DFT results

[r²SCAN] CaLaNi6Pt2B2 [P6/mmm]: bare conduction-electron plasma energy E_p = 3.66 eV, smallest principal value of unscreened ħω_p = 3.12 eV, lowest plasmon frequency = 19.98 eV, solar absorptance α_s (opaque) = 43 %, daylight transmittance of a 10 nm film = 24 %, energy width ΔE of the hyperbolic window = 0.00 eV
[r²SCAN+rVV10] Mg₂La₆ON [Fm3̄m, No. 225]: bare conduction-electron plasma energy E_p = 4.13 eV, lowest plasmon frequency = 5.59 eV, −ε_1/ε_2 at 633 nm = 0.50, solar absorptance α_s (opaque) = 40 %, daylight transmittance of a 10 nm film = 29 %, mean imaginary dielectric constant ε₂ due to interband transitions at wavelengths of 800 to 2500 nm = 21
[r²SCAN] Zn₁₃Ga₃ intermetallic [Amm2, No. 38]: bare conduction-electron plasma energy E_p = 6.57 eV, smallest principal value of unscreened ħω_p = 6.40 eV, lowest plasmon frequency = 12.21 eV, solar absorptance α_s (opaque) = 32 %, daylight transmittance of a 10 nm film = 18 %, energy width ΔE of the hyperbolic window = 0.00 eV
[r²SCAN] Pd2PtAg [Cmmm]: bare conduction-electron plasma energy E_p = 6.40 eV, smallest principal value of unscreened ħω_p = 5.80 eV, −ε_1/ε_2 at 633 nm = 0.87, solar absorptance α_s (opaque) = 26 %, daylight transmittance of a 10 nm film = 28 %, mean imaginary dielectric constant ε₂ due to interband transitions at wavelengths of 800 to 2500 nm = 39
[r²SCAN+rVV10] TmTe₃ (thulium telluride) [Cmcm, No. 63]: bare conduction-electron plasma energy E_p = 6.05 eV, smallest principal value of unscreened ħω_p = 0.63 eV, lowest plasmon frequency = 16.89 eV, −ε_1/ε_2 at 633 nm = 1.4, solar absorptance α_s (opaque) = 42 %
[r²SCAN] Sc₄Ir₂Ag intermetallic [R3̄m, No. 166]: bare conduction-electron plasma energy E_p = 3.99 eV, smallest principal value of unscreened ħω_p = 3.93 eV, lowest plasmon frequency = 12.33 eV, solar absorptance α_s (opaque) = 49 %, daylight transmittance of a 10 nm film = 31 %, energy width ΔE of the hyperbolic window = 0.00 eV
[r²SCAN] IrGaAl intermetallic [Pnma, No. 62]: bare conduction-electron plasma energy E_p = 4.64 eV, smallest principal value of unscreened ħω_p = 2.83 eV, lowest plasmon frequency = 19.86 eV, solar absorptance α_s (opaque) = 54 %, daylight transmittance of a 10 nm film = 31 %, energy width ΔE of the hyperbolic window = 0.55 eV
[r²SCAN] LaMg₂P₂ (lanthanum magnesium phosphide) [P3̄m1, No. 164]: bare conduction-electron plasma energy E_p = 3.49 eV, smallest principal value of unscreened ħω_p = 0.75 eV, lowest plasmon frequency = 14.34 eV, interband transition threshold = 0.50 eV, solar absorptance α_s (opaque) = 64 %, daylight transmittance of a 10 nm film = 68 %